Compound; Functional; Remark; VBO (film relative to the substrate) [eV]; CBO (film relative to the substrate) [eV]; measured
tetragonal AgGaS2(101)/cubic Y3Al5O12(110) interface; r2SCAN+rVV10 with HSE06 band edges; -; 1.95; -2.03; -
tetragonal CuGaTe2(110)/cubic Cu2O(110) interface; r2SCAN+rVV10 with HSE06 band edges; -; 0.660; -0.0923; -
orthorhombic P(010)/cubic CdTe(110) interface; r2SCAN+rVV10 with HSE06 band edges; -; 0.914; 0.0157; -
trigonal CaMg2N2(0001)/tetragonal CuBSe2(110) interface; r2SCAN+rVV10 with HSE06 band edges; -; 1.03; 1.99; -
I4/mmm Ca4P2O(101) on Fddd RuAl2(001); r2SCAN+rVV10 with HSE06 band edges; -; -1.70; -0.26; -
cubic BaTe(100)/cubic Mg2Sn(110) interface; r2SCAN+rVV10 with HSE06 band edges; -; -1.74; 0.265; -
cubic GaSb(110)/cubic LiI(100) interface, fit 2; r2SCAN+rVV10 with HSE06 band edges; -; 2.20; -2.14; -
cubic BeSe(100)/tetragonal CaWO4(001) interface; r2SCAN+rVV10 with HSE06 band edges; -; 3.60; 1.35; -
rhombohedral Sr3P2O8(0001)/cubic GaP(110) interface; r2SCAN+rVV10 with HSE06 band edges; -; -0.26; 5.06; -
orthorhombic GaO2H(100)/cubic Mg2Si(111) interface; r2SCAN+rVV10 with HSE06 band edges; -; -5.47; -0.482; -
P63mc PbI2(0001) [4H polytype] on P41212 TeO2(110), fit 2; r2SCAN+rVV10 with HSE06 band edges; -; -0.369; -2.30; -
orthorhombic KCuO2(110)/SiC(111)B (F-43m) interface; r2SCAN+rVV10 with HSE06 band edges; -; -1.66; -0.944; -
orthorhombic LiC(101)/4H SiC(10-10) interface; r2SCAN+rVV10 with HSE06 band edges; -; -2.07; -0.564; -
cubic FeSi(100)/cubic Mg3NF3(100) interface; r2SCAN+rVV10 with HSE06 band edges; -; 2.48; -1.55; -
Immm LiC(101) on I-42d CuGaS2(110), fit 3; r2SCAN+rVV10 with HSE06 band edges; -; -2.41; 0.0486; -
orthorhombic SrSnO3(001)/orthorhombic Sr2Nb2O7(010) interface; r2SCAN+rVV10 with HSE06 band edges; -; 0.0526; -0.426; -
HfO2(010) (Pbca)/tetragonal AgTcO4(001) interface; r2SCAN+rVV10 with HSE06 band edges; -; -0.45; 3.04; -
P-3m1 SnS2(0001) on P21/c As2S3(010); r2SCAN+rVV10 with HSE06 band edges; -; -1.08; -1.50; -
Cc Cu2SiS3(010) on F-43m CdTe(110); r2SCAN+rVV10 with HSE06 band edges; -; 0.00; 1.21; -
rhombohedral Al2O3(0001)/trigonal Er2O2Se(0001) interface; r2SCAN+rVV10 with HSE06 band edges; 4f levels left out; -3.25; 1.97; -
R-3m NaErS2(0001) on Pnma SrZnO2(001); r2SCAN+rVV10 with HSE06 band edges; 4f levels left out; 2.35; 1.63; -
cubic AlAs(110)/cubic SiGe(110) interface, fit 2; r2SCAN+rVV10 with HSE06 band edges; this method missed its lab check; -0.89; 0.08; -
orthorhombic Cs2Se3(010)/cubic Si(110) interface, fit 2; r2SCAN+rVV10 with HSE06 band edges; -; -0.798; -0.275; -
InSe(0001) (P63/mmc)/orthorhombic Sr2Si(100) interface; r2SCAN+rVV10 with HSE06 band edges; -; -1.31; -0.98; -
tetragonal AlInAs2(100) [zincblende (110)]/rhombohedral PrAlO3(11-20) interface; r2SCAN+rVV10 with HSE06 band edges; 4f levels left out; 3.54; -0.51; -
cubic NaCl(100)/orthorhombic Ag2SO4(011) interface, fit 2; r2SCAN+rVV10 with HSE06 band edges; -; -1.08; 2.44; -
tetragonal CuBSe2(103)/tetragonal CuGaS2(103) interface; r2SCAN+rVV10 with HSE06 band edges; not checked against measurements; 0.49; 0.65; -
tetragonal HfO2(001)/cubic Ge(100) interface; r2SCAN+rVV10 with HSE06 band edges; -; -4.65; 0.982; the interface of Ge with HfO2: valence band offset 3 eV (Ge's edge is the higher, film, oxide grown by MOCVD, internal photoemission), conduction band offset 2.2 eV (HfO2's edge is the higher, film, MBE oxide on nitridated Ge, internal photoemission)
tetragonal MgGeAs2(001)/tetragonal AlInAs2(001) [zincblende (100)] interface; HSE06; not checked against measurements; 0.04; 0.16; -
I-42d ZnGeAs2(110) on I-42d CdSiAs2(110); r2SCAN+rVV10; not checked against measurements; 0.34; -0.18; -
P21/c La2SiO5(100) on Fm-3m Mg2Ge(111); r2SCAN+rVV10 with HSE06 band edges; -; -4.27; 1.55; -
P-3m1 ZrSe2(0001) on R-3m Al4C3(0001); r2SCAN+rVV10 with HSE06 band edges; -; -0.224; -1.52; -